Calculated properties

## KEr(SeO4)2 (space group No. 147)
DFT (r2SCAN) results
unit cell volume (12 atoms): 199.0 Å³

## NaLiYScSeS3 (space group R3m)
DFT (r2SCAN) results
volume of the unit cell (hexagonal axes): 502.8 Å³
number of atoms in the cell: 24

## Pb4SnSe3Te2 (space group No. 166)
DFT (r2SCAN) results
cell volume (hexagonal axes, Z = 3): 932.3 Å³

## ZrWN3 (space group Cmcm)
DFT (r2SCAN) results
cell volume: 213.6 Å³
number of atoms in the cell: 20

## Zr2RhAuSn2 intermetallic (space group No. 160)
DFT-PBEsol results
volume of the conventional unit cell (hexagonal axes): 384.2 Å³
number of atoms in the cell: 18

## Ag2IrCu21 intermetallic (space group No. 10)
DFT (r2SCAN) results
unit-cell volume (Z = 1): 290.0 Å³

## CaZn2N2 (space group P-3m1)
DFT (r2SCAN) results
cell volume V: 61.40 Å³
number of formula units Z: 1

## CrN (space group P63/mmc)
DFT (r2SCAN) results
volume of the unit cell (8 atoms): 64.22 Å³

## Cs2O (space group Pnnm)
DFT-PBEsol results
unit cell volume (Z = 2): 190.1 Å³

## NiGe2 (space group Fm-3m)
r2SCAN+rVV10 results
unit cell volume: 181.7 Å³
number of atoms in the cell: 12
volume per atom: 15.14 Å³

## Zr3TaC4 (zirconium tantalum carbide) (space group No. 221)
DFT-PBEsol results
volume of the conventional unit cell: 97.64 Å³
number of formula units Z: 1
volume per atom: 12.20 Å³

## Cu (space group No. 225)
PET-OMat-S (machine-learned potential) results
volume of the unit cell: 47.13 Å³
number of atoms in the cell: 4
volume per atom: 11.78 Å³